Computed values

Task: estimate the PET-OMAD-S (machine-learned potential) result for La2AuCuGe2 (P3m1).
Answer: unit cell volume (Z = 1) 132.7 Å³

Q: What does HSE give for Tb7RhBr12 (R-3)?
A: The unit cell volume (hexagonal axes, 60 atoms) is 1997 Å³.

Q: What does r2SCAN0 give for RbH2PO4 (I-42d)?
A: The unit cell volume (32 atoms) is 410.9 Å³ and the volume per atom is 12.84 Å³.

Q: What does r²SCAN give for YPdPb (No. 189)?
A: The unit cell volume (9 atoms) is 204.0 Å³ and the volume per atom is 22.67 Å³.

Task: estimate the EAM (force field) result for 4H-silver (No. 194).
Answer: unit cell volume (4 atoms) 68.41 Å³ and volume per atom 17.10 Å³

Q: What does r²SCAN give for NaHoF4 (sodium holmium fluoride) (No. 5)?
A: The unit cell volume is 467.3 Å³ and the number of formula units Z is 6.

Q: What does GGA-PBEsol give for LuScNi2Ga4 (No. 38)?
A: The unit cell volume (16 atoms) is 248.0 Å³ and the volume per atom is 15.50 Å³.

Q: What does GGA-PBEsol give for Ni5SbTe2 (No. 139)?
A: The unit cell volume is 262.2 Å³ and the number of formula units Z is 2.

Task: estimate the MACE-MPA-0 (machine-learned potential) result for BaAuZn2Si (I4mm).
Answer: unit cell volume 220.1 Å³ and number of formula units Z 2

Task: estimate the r2SCAN+D3(BJ) result for WC-type molybdenum mononitride.
Answer: unit cell volume (2 atoms) 19.95 Å³

Task: estimate the GGA-PBEsol result for Li2LaBiSe3S (Pm).
Answer: unit cell volume (8 atoms) 188.3 Å³

Q: What does PET-MAD-S 1.6 (machine-learned potential) give for RbYIn2I6 (No. 146)?
A: The unit cell volume (hexagonal axes, Z = 3) is 1436 Å³ and the volume per atom is 47.88 Å³.

Q: What does GGA-PBE give for CrMnTe2 (No. 44)?
A: The unit cell volume is 368.9 Å³ and the number of atoms in the cell is 16.

Q: What does PET-OMAD-S (machine-learned potential) give for aurostibite (gold diantimonide)?
A: The unit cell volume is 297.1 Å³ and the number of atoms in the cell is 12.

Task: estimate the HSE result for Li9Fe6V(PO4)8 (Pm).
Answer: unit cell volume 575.7 Å³, number of atoms in the cell 56 and volume per atom 10.28 Å³

Task: estimate the Stillinger-Weber (force field) result for ordered Hg0.4Zn0.6S0.2Se0.8 (No. 160).
Answer: unit cell volume (hexagonal axes) 727.9 Å³ and number of atoms in the cell 30